Within r2SCAN+rVV10, Ba4As2I (R-3m) is found to have a spin polarisation at Fermi level of 1 %.